Simulation summary

Cu$_3$TaSe$_4$(110) (P$\bar{4}$3m) on top of CuGaS$_2$(101) (I$\bar{4}$2d); r2SCAN+rVV10 with HSE06 band edges; ΔE$_v$ (film relative to the substrate) 0.0128 eV; ΔE$_c$ (film relative to the substrate) 0.224 eV
NaSbSeS (010) (Cc); r2SCAN+rVV10; surface energy σ 0.30 J m⁻²
Sr$_2$CoCmO$_6$ (P$\bar{1}$); r2SCAN+U (remark: One compound that might be among its lowest competing phases, Co3Cm4O10 (structure by analogy, space group P2_1/c, with 68 atoms in its primitive cell), went uncalculated, so the energy above the hull may be too low); distance to the convex hull 38 meV atom⁻¹
La$_2$BeSb$_4$ (P$\bar{4}$m2), 121Sb Mössbauer spectroscopy; r2SCAN+rVV10; average isomer shift relative to InSb 0.02 mm/s
Tb$_2$ReB$_6$ (Pbam); r2SCAN; average net Bader charge per Tb atom 1.60 e; average net Bader charge per Re atom 0.25 e; average net Bader charge per B atom -0.57 e
HfNi$_6$Ga$_6$ (Immm); r2SCAN; Hf 5d electron count per atom (filled states) 3.2; centroid of the occupied Hf 5d PDOS (E$_F$ = 0) -2.91 eV; Ni 3d electron count per atom (filled states) 8.8; centroid of the occupied Ni 3d PDOS (E$_F$ = 0) -2.18 eV; Ga 4s electron count per atom (filled states) 1.1; centroid of the occupied Ga 4s PDOS (E$_F$ = 0) -7.02 eV
Na$_2$YAcF$_8$ (I$\bar{4}$m2); r2SCAN; m$_h$ (∥ ab) 4.0 m0; effective mass of holes in the c direction 5.3 m0
Mo2Se3Te (P-6m2); r2SCAN+D3(BJ); E$_f$ -0.63 eV atom⁻¹
MnPdCuGa (F$\bar{4}$3m); r2SCAN; unscreened free-carrier plasma energy ħω_p 7.16 eV; lowest plasmon frequency 13.98 eV; plasmonic figure of merit −ε′/ε″ at 633 nm 1.1; solar absorptance at zero transmittance 33 %; visible transmittance T$_{vis}$ at a film thickness of 10 nm 50 %; interband ε$_2$ averaged over 800–2500 nm 14
ordered MnAl$_{1.5}$Ga$_{1.5}$ (C222), ε$_{biax}$ = +2.4% in the (001) plane; PET-OMat-S (machine-learned potential); atomic volume 14.8 Å^3/atom
SrLaMnFeO$_6$ (Pmma); r2SCAN+U; V$_{zz}$ at the Mn nucleus 3.23 ×10²¹ V/m²; asymmetry parameter η of the Mn EFG tensor 0.07; magnitude of e²qQ/h at the Mn site 25.8 MHz; position of the highest-frequency peak in the manganese NQR spectrum 7.72 MHz; V$_{zz}$ at the Fe nucleus -4.10 ×10²¹ V/m²; asymmetry parameter η of the Fe EFG tensor 0.07
GaAs, complex formed by an As-site vacancy and S substituting for As; HSE06 (remark: S_As–v_As(-1) can rearrange into a lower defect; the host may rearrange around S_As–v_As(-1); S_As–v_As can rearrange into a lower defect; shallow levels aren't counted); most negative thermodynamically stable charge state -1 e